DFT results

With Boltzmann transport at a constant relaxation time (r2SCAN's bands fitted to HSE06's, with spin-orbit coupling), we obtain for HfTeS [C2/m, no. 12] (temperature: 300, bands: hse06) a thermopower of the undoped material at room temperature of 4 uV/K.